Simulation summary

At the strained cells' levels (r²SCAN, without spin-orbit coupling) level, Sb2Se2Te (space group Pnma) (temperature: 600, bands: hse06, carriers: electrons, doping: 19) shows a deformation potential Ξ of the conduction band of 2.5 eV. At the strained cells' levels (r²SCAN, without spin-orbit coupling) level, In6O12Te (space group R-3) (temperature: 900, bands: hse06, carriers: electrons, doping: 19) shows a deformation potential Ξ of the conduction band of 7.2 eV. At the strained cells' levels (r²SCAN, without spin-orbit coupling) level, tin(II) telluride (space group Pnma) (temperature: 600, bands: hse06, carriers: electrons, doping: 19) shows a deformation potential Ξ of the conduction band of 4.4 eV. At the strained cells' levels (r²SCAN, without spin-orbit coupling) level, defect chalcopyrite CdGa2S4 (space group I-4) shows a deformation potential Ξ of the conduction band of 4.6 eV.